Calculated properties

With GGA-PBEsol, we obtain for orthorhombic CoNi$_{2}$Si$_{6}$ in Immm a unit cell volume (18 atoms) of 229.0 Å³.
Calculations on TaMo3Au2 in Amm2 with GGA-PBEsol yield a cell volume V of 193.6 Å³ and a number of formula units Z of 2.
Calculations on monoclinic CuAu$_{7}$Ag$_{2}$ in C2 with GGA-PBEsol yield a volume of the conventional unit cell (20 atoms) of 328.5 Å³.
Calculations on rock-salt BaTe in Fm-3m with r2SCAN-L yield a cell volume V (Z = 4) of 347.6 Å³.
With r²SCAN, we obtain for Nb2RuP3 in R32 a unit cell volume (hexagonal axes) of 273.2 Å³ and a number of formula units Z of 3.
Calculations on hexagonal LaAuS$_{2}$ in P6$_{3}$/mmc with r²SCAN yield a volume of the conventional unit cell (8 atoms) of 249.4 Å³.
Calculations on stannite-type copper cadmium tin selenide with PET-OMat-S (machine-learned potential) yield a unit cell volume (16 atoms) of 405.2 Å³.
With GGA-PBEsol, we obtain for tetragonal Hf$_{2}$N$_{2}$S in I4/mmm a unit-cell volume of 197.5 Å³ and a number of formula units Z of 2.